With r²SCAN, we obtain for HfFeSi (P-62m) a product of resistivity and electron mean free path along the least favourable axis of 63.9 ×10⁻¹⁶ Ω m².
With r2SCAN+rVV10, we obtain for a-Se0.83As0.17 (remark: a learned potential made the glass) a ρ of 4.29 g/cm^3.
With HSE06, we obtain for NaLi2MoO4 (P-421m) a maximum site-projected spin moment of 0.821 Bohr magnetons.
Calculations on Ni3Cu2Pt (C2/m) with HSE06 yield a mean density of states in a window of roughly ±0.4 eV centred on EF of 0.289 states/eV per atom, a spin polarization ratio near the Fermi energy of -14.60 % and a maximum site-projected spin moment of 0.995 Bohr magnetons.
With PBEsol, we obtain for In5P2As3 (Cm) a V/N of 27.0 Å^3/atom.
Calculations on BaSr2CaS4 (P2/m) with HSE06 yield a calculated bandgap of 3.26 eV.
With r²SCAN, we obtain for Mn substituting for Si in A15 Nb3Si (Pm-3n) (25% Mn) a mean density of states in a window of roughly ±0.4 eV centred on EF of 0.857 states/eV per atom.
With r2SCAN+rVV10, we obtain for Nb2O3F3 (P-3m1) a transport spin polarisation Pt (negative for minority spin) of 40 %, a r.m.s. velocity on the Fermi surface of 3.57 10⁵ m/s, a smallest principal value of the plasma frequency tensor of 1.80 eV, a bulk resistivity times mean free path, ρ0λ of 40.6 10⁻¹⁶ Ω m², a ρλ along the best axis of 38.6 10⁻¹⁶ Ω m² and a resistivity scaling figure of merit ρ0 × λ (worst axis) of 45.5 10⁻¹⁶ Ω m².
Calculations on a PtTe2/MoSeTe heterobilayer with r2SCAN+rVV10 with HSE06 band edges yield a conduction band lineup (PtTe2 measured from MoSeTe) of -0.412 eV.
Calculations on NaPaCl14 (P1) with r2SCAN+rVV10 yield a per-atom electron population of the occupied Pa(6d) states of 2.5, a per-atom electron population of the occupied Pa(5f) states of 1.6, a Pa 5f-band center vs. VBM (occupied states) of -1.79 eV, a per-atom electron population of the occupied Cl(3p) states of 5.1 and a Cl 3p-band center vs. VBM (occupied states) of -2.21 eV.
With r²SCAN, we obtain for Ti2PdC (P6_3/mmc) a Vzz at the Ti nucleus of -0.01 ×10²¹ V/m², a Vzz at the Pd nucleus of 11.5 ×10²¹ V/m², a palladium electric field gradient (EFG) asymmetry parameter of 0.00, an absolute value of the nuclear quadrupole coupling constant of palladium of 184 MHz, a highest Pd NQR frequency of 55.3 MHz and a Vzz at the C nucleus of 0.19 ×10²¹ V/m².
With r²SCAN, we obtain for Th6Mn23-type Hf6Co23 a partial DOS of Hf 5d states at EF per eV and Hf atom of 0.55 and a partial DOS of Co 3d states at EF per eV and Co atom of 0.62.
With r²SCAN, we obtain for YPtAl2 (Cmcm) a mean Bader atomic volume of yttrium of 15.8 Å3, a mean Bader atomic volume of platinum of 36.1 Å3 and a mean Bader atomic volume of aluminum of 12.1 Å3.
With r²SCAN, we obtain for DyCuOSe (P4/nmm) a Vzz at the Cu nucleus of -0.59 ×10²¹ V/m², a copper electric field gradient (EFG) asymmetry parameter of 0.00, an absolute value of the nuclear quadrupole coupling constant of copper of 3.13 MHz, a highest Cu NQR frequency of 1.56 MHz, a Vzz at the O nucleus of 0.88 ×10²¹ V/m² and an oxygen electric field gradient (EFG) asymmetry parameter of 0.00.
Calculations on a random substitutional alloy of Ta1.5Ti0.5AlC (P6_3/mmc) with r²SCAN yield an energy of mixing of -30.0 meV/atom, a symmetric Margules parameter W of -0.320 eV per shared site, a mass density of 9.82 g/cm^3 and a deviation from Vegard's law, (V − V_Vegard)/V_Vegard of -0.2 %.
With r²SCAN, we obtain for Rh3Cu2Sb (P-3m1) a calculated bandgap of 0.00 eV.